Simulation summary

Q: What does r2SCAN+rVV10 give for Rb4(O2)2Cl (space group P2/m)?
A: The electron density of states mass is 25 m_e, the effective density of conduction states at 300 K is 3.1e+21 per cm³, the distance to the next conduction band of its spin is 0.85 eV, the hole mass is 12 m_e, the hole density of states mass is 9.6 m_e and the effective density of valence states at 300 K is 7.4e+20 per cm³.